AgCdInSe3 (Cm) / TASK / computed excess of the least direct gap over the band gap in TASK 0.00 eV
rubidium silver phosphide (Rb₃Ag₃P₂) (R3̄m, no. 166) / TASK / computed excess of the least direct gap over the band gap in TASK 0.00 eV
SiAsSe (P-1) / TASK / computed excess of the least direct gap over the band gap in TASK 0.47 eV